crystal; space group; functional; 4d orbital population per Pd atom (occupied states); occupied Pd 4d band center relative to the Fermi level [eV]
TaNbIrPd; Pmmm, #47; DFT-r2SCAN; 9.1; -4.01